DFT results

Crystal	Space group	Theory	Unit-cell volume [Å³]	Number of formula units Z
CuRhRuTa	P4mm, tetragonal	rev-vdW-DF2	57.06	1
MoW3V6	P21/m, monoclinic	DFT (PBEsol)	278.2	2